Calculations on SrF2(110) [Fm-3m] on a Ta(110) [Im-3m] substrate with r2SCAN+rVV10 (remark: an idealized interface; this method failed its lab check) yield an inverse interface capacitance 1/C_i (ions frozen) of -1.9 m²/F and an added EOT (electronic response only) of -0.7 Å.